BaPdAgAu [R3m] by DFT-r2SCAN -> ħω_p 4.64 eV, √⟨v_F²⟩ 7.23 ×10⁵ m/s, bulk resistivity × electron mean free path 17.6 ×10⁻¹⁶ Ω m², ω_p,min 2.86 eV, largest principal plasma frequency 5.31 eV, ρ × λ (best axis) 13.8 ×10⁻¹⁶ Ω m²
SnGeOF2 [C2/m], at 300 K by r2SCAN+rVV10 -> cubic-to-harmonic force ratio in percent at classical thermal displacements 19, 4ph percentage of the scattering rate of heat-carrying modes 21, percentage contribution of tunneling to thermal conductivity 17
MgAl₂S₄ [R-3m] by r2SCAN+rVV10 -> sliding barrier ΔE_slide 1.57 meV/Å^2, sliding energy barrier (higher value if there are two interlayer gaps) 1.57 meV/Å^2
BaYIO₆ [P312] by DFT-r2SCAN -> cell volume per atom 17 Å3/atom
MgBi₂ [C2/m] by r2SCAN+rVV10 -> calculated E_g (with SOC) 0.00 eV
CrF₂ [P2₁/c] by optB86b-vdW -> ΔH_f -2.3 eV atom⁻¹; vs experiment: formation enthalpy = -2.63 eV/atom (298 K)
La₂Ni₄PdGa₃ [P-4m2] by DFT-r2SCAN -> magnitude of the Pd quadrupole coupling constant 20.6 MHz, Pd NQR frequency ν_NQR (highest line) 6.17 MHz
LaPt2Ge [Cmcm], (100) surface, 10.2 Å film by DFT-HSE06 (remark: doubtful: it includes the strain energy of another functional's geometry) -> E_surf 1.1 J/m²
PbB₂O₄ [R3c] by DFT-HSE06 -> calculated minimum vertical gap between the valence and conduction bands 5.20 eV, calculated E_g (with SOC) 4.66 eV
Zr₂Be₂Tl [P4/mbm], (100) surface plane by DFT-r2SCAN -> E_surf 2.0 J/m²
Sc4GeS3, (100) film, about 8 Å thick by HSE12 -> calculated energy band gap 0.0 eV
Sr₃Zn₂P₄ [C2/m] by DFT-r2SCAN (remark: without LO-TO splitting) -> top zone-centre optical mode 418 cm^-1
RbNp(PO₄)₂ [C2/m] by r2SCAN+U -> energy above hull (E_hull) 33 meV/atom, theoretical density 4.16 g/cm3
V₂MoO₈ [Cm] by r2SCAN+rVV10 -> energy above hull (E_hull) 31 meV/atom, energy of cohesion 5.84 eV atom⁻¹, theoretical density 3.80 g/cm3
Ga₂Ti₂O₇ [P2₁/c] by DFT-r2SCAN -> m_h* (34° from c) 0.94 mₑ, m_h* along b 2.0 mₑ, m_h at 34° to the (100) plane normal 8.5 mₑ
A15 V₃Ga [Pm-3n], sheared by +5.4% between the [110] and [001] axes by HISS (remark: doubtful: the cells may differ in a second way, such as a distortion that only some of them made, so their differences needn't come from the stated change) -> softest optical mode frequency at q = 0 (negative if unstable) 103.8 cm^-1